Simulation summary

Crystal  Method  Unit cell volume [Å³]  Number of atoms in the cell
cubic diamond (C)  r²SCAN  45.14  8